- TiZrGe in I4/mmm: GGA-PBEsol bulk resistivity × MFP, directional mean 11.76 10⁻¹⁶ Ω m², ab-plane ρ × λ 10.95 10⁻¹⁶ Ω m², out-of-plane (c-axis) ρλ product 13.79 10⁻¹⁶ Ω m², energy relative to the P6̄2m phase 17.55 meV/atom, ν_VRH 0.288